Computed values

1. pyrite-type SiO2: r2SCAN meta-GGA unit-cell volume (Z = 4) 87.72 Å³
2. wurtzite CdS (No. 186): DFT (PBE) unit cell volume 104.1 Å³, number of formula units Z 2